Computed values

Compound  Symmetry  Case  Theory  Dimensionless figure of merit at 600 K, optimised over electron concentration, with the phonon thermal conductivity scaled from 300 K
orthorhombic Na2AuAs  Cmcm  temperature: 300  derived from AMSET without the carriers' screening of phonons (r2SCAN's bands fitted to HSE06's, with spin-orbit coupling), and from the phonons' Boltzmann equation (r2SCAN+rVV10)  0.94
orthorhombic K2ZrSe3  Cmc21  -  derived from AMSET without the carriers' screening of phonons (r2SCAN's bands fitted to HSE06's, with spin-orbit coupling), and from the phonons' Boltzmann equation (r2SCAN)  0.417
orthorhombic Na2AuSb  Cmcm  temperature: 600, bands: hse06, carriers: electrons, doping: 19  derived from AMSET without the carriers' screening of phonons (r2SCAN's bands fitted to HSE06's, with spin-orbit coupling), and from the phonons' Boltzmann equation (r2SCAN+rVV10)  1.15
monoclinic Cu2ZnSiSe3S  Cm  -  derived from AMSET without the carriers' screening of phonons (r2SCAN's bands fitted to HSE06's, with spin-orbit coupling), and from the phonons' Boltzmann equation (r2SCAN)  0.14